DFT results

CsMnO2 (space group Cmce) by PBE+U -> unit cell volume 671.7 Å³, number of formula units Z 8
Mn5Fe4O12 (space group P-1) by r2SCAN+U -> unit cell volume (Z = 2) 468.3 Å³, volume per atom 11.15 Å³
Ir1 Pt1 W2 (space group P4/mmm, tetragonal) by DFT (PBEsol) -> unit cell volume 59.47 Å³, number of formula units Z 1
In1 Nb1 O6 W1 (space group Ima2, orthorhombic) by r2SCAN+U -> unit cell volume (Z = 4) 570.6 Å³